Simulation summary

* zirconium cobalt silicide (ZrCo2Si2) (space group #139): r²SCAN magnetic moment per formula unit 0.00 μB
* BaGe3O4 (space group P-62c): r²SCAN total spin moment 0.00 μB/formula unit
* hafnium selenide (Hf2Se) (space group #194): r2SCAN+rVV10 net moment 0.00 μB/formula unit
* cobalt oxide (CoO) (space group #136): r2SCAN+U total spin moment per formula unit 0.00 μB